Calculated properties

| Formula | Space group | Theory | Remark | Result |
|---|---|---|---|---|
| RuPdSi2 | Pmc2_1, no. 26 | PET-OMat-S (machine-learned potential) | - | unit cell volume (8 atoms) 113.8 Å³; volume per atom 14.22 Å³ |
| MgTiO3 (magnesium titanate) | P-1, no. 2 | PBEsol | - | unit cell volume (Z = 2) 142.3 Å³ |
| RbPbLu4Te4 | R-3m, no. 166 | r2SCAN | - | volume of the unit cell (hexagonal axes, 30 atoms) 940.8 Å³; volume per atom 31.36 Å³ |
| MgFeGeO4 | Pnma | PBE+U | - | unit-cell volume 327.0 Å³; number of formula units Z 4 |
| Pb2OS | C2/c, no. 15 | r2SCAN+rVV10 | - | volume of the conventional unit cell (Z = 4) 359.7 Å³; volume per atom 22.48 Å³ |
| BeAl2SiO6 | P-1 | r2SCAN+rVV10 | - | cell volume 190.4 Å³; number of formula units Z 2; volume per atom 9.520 Å³ |
| BaS3 (barium trisulfide) | Aea2, no. 41 | r2SCAN+rVV10 | - | cell volume V (16 atoms) 445.0 Å³ |
| CoNiCuAl | P4mm, no. 99 | PBEsol | - | unit-cell volume (Z = 1) 45.70 Å³ |
| Ta3Ru | Cmcm | mBEEF | - | unit cell volume 258.9 Å³; number of atoms in the cell 16 |
| WNi3 | Pmmn, no. 59 | r2SCAN | - | unit cell volume (Z = 2) 92.56 Å³ |
| Mn2AlGe | I4mm, no. 107 | PBEsol | - | volume of the unit cell (Z = 2) 105.4 Å³; volume per atom 13.18 Å³ |
| alpha-zinc phosphide | - | LDA | - | unit cell volume 692.0 Å³; number of formula units Z 8 |
| BaAg2SnS2Se2 | C2 | PBEsol | - | unit-cell volume 411.2 Å³; number of formula units Z 2 |
| CsYMnS3 | Cmcm, no. 63 | r2SCAN+rVV10 | - | unit cell volume 653.3 Å³; number of atoms in the cell 24; volume per atom 27.22 Å³ |
| Y2GaSn2Sb | Amm2, no. 38 | PET-OMAD-S (machine-learned potential) | - | unit cell volume (12 atoms) 295.7 Å³; volume per atom 24.64 Å³ |
| pyrite-type osmium diselenide | - | PBEsol | - | unit cell volume (Z = 4) 209.9 Å³ |
| CeSn3 | Pm-3m, no. 221 | r2SCAN | - | volume of the conventional unit cell 105.4 Å³; number of atoms in the cell 4; volume per atom 26.34 Å³ |
| MgGeO2 | P21/m | PBE | - | volume of the unit cell 112.7 Å³; number of formula units Z 2; volume per atom 14.09 Å³ |
| BaSr2CoSi2O8 | P-3m1, no. 164 | PBEsol | - | conventional cell volume 180.8 Å³; number of atoms in the cell 14 |
| SnSi7 | Cmm2 | LDA | - | unit cell volume 362.9 Å³; number of formula units Z 2; volume per atom 22.68 Å³ |
| In2ClI | P4/mmm, no. 123 | MACE-MPA-0 (machine-learned potential) | - | conventional cell volume 158.5 Å³; number of formula units Z 1 |
| PtS | P42/mmc | WC | - | unit cell volume 73.68 Å³; number of formula units Z 2 |
| ZrNiPd2 | P4/mmm, no. 123 | PBEsol | - | unit-cell volume 58.80 Å³; number of formula units Z 1; volume per atom 14.70 Å³ |
| HfTe | P-6m2, no. 187 | PBEsol | - | unit cell volume 45.36 Å³; number of atoms in the cell 2; volume per atom 22.68 Å³ |
| LaVMnP2 | I-4m2, no. 119 | rVV10 | doubtful | unit cell volume (Z = 2) 177.7 Å³ |
| LaCoGe2 | Cmcm, no. 63 | PET-OMat-S (machine-learned potential) | - | cell volume (Z = 4) 312.0 Å³ |
| In2Al2P3As | Fmm2 | rev-vdW-DF2 | - | volume of the conventional unit cell (32 atoms) 770.4 Å³; volume per atom 24.07 Å³ |
| LaAu2AgZn2 | P-3m1, no. 164 | WC | - | conventional cell volume 117.3 Å³; number of atoms in the cell 6 |
| AgLiCdSiSe2S2 | P1, no. 1 | optB86b-vdW | - | volume of the unit cell 183.0 Å³; number of atoms in the cell 8 |
| Sr2Zn2As3 | C2/m, no. 12 | r2SCAN | - | unit-cell volume (Z = 4) 672.0 Å³ |
| Tl3CS3Cl | R3m, no. 160 | r2SCAN+rVV10 | - | unit cell volume (hexagonal axes, 24 atoms) 601.4 Å³ |
| BaMg2CdAl2Ge2O10F2 | C2 | HSE06 | - | unit cell volume (40 atoms) 530.4 Å³ |